First-principles data

With r2SCAN+D4, we obtain for zavaritskite (BiOF) (space group No. 129) a unit cell volume of 86.22 Å³ and a number of formula units Z of 2.
With PET-OMat-S+D3(BJ) (machine-learned potential), we obtain for Rb2CuTaSe4 (space group Fddd) a volume of the conventional unit cell (Z = 8) of 1910 Å³.
With rigid-ion Morse (force field), we obtain for geikielite (MgTiO3) a unit cell volume (hexagonal axes) of 317.1 Å³, a number of atoms in the cell of 30 and a volume per atom of 10.57 Å³.
With HSE06 hybrid DFT, we obtain for Li4 O32 Sb11 Ta1 (space group No. 69) a cell volume V of 2139 Å³ and a number of atoms in the cell of 192.
With r2SCAN meta-GGA, we obtain for Ba2SbSnAs (space group P21/m) a cell volume V (Z = 2) of 391.7 Å³.
Calculations on Mg2Sb2O7 (space group C2/m) with MACE-MPA-0 (machine-learned potential) yield a unit cell volume (Z = 2) of 311.1 Å³.
Calculations on As4 Ga3 In4 Sb3 (space group No. 160) with GGA-PBEsol yield a unit cell volume (hexagonal axes, Z = 3) of 1192 Å³.
Calculations on S3 Te1 Zn4 (space group No. 186) with PET-OMat-S (machine-learned potential) yield a cell volume of 357.9 Å³ and a number of formula units Z of 2.